Task: estimate the DFT-HSE06 result for Cu₃MgNi₄V₁₆O₄₈ (C2).
Answer: unit cell volume 1907 Å³ and number of formula units Z 2

Task: estimate the PET-OMat-S (machine-learned potential) result for Bi₂O₂Se (I4/mmm).
Answer: unit cell volume (Z = 2) 190.6 Å³

Task: estimate the DFT-PBE result for Cr₄GaAlC₂ (P6̄m2).
Answer: unit cell volume 88.91 Å³, number of atoms in the cell 8 and volume per atom 11.11 Å³

Q: What does DFT-HSE06 give for AgAlTe₂ (P3m1)?
A: The unit cell volume is 107.6 Å³ and the number of formula units Z is 1.